First-principles data

Calculations on Cs2GeHgTe4 (I-42m) with r2SCAN+rVV10 yield a volume of 37.8 Å³ per atom.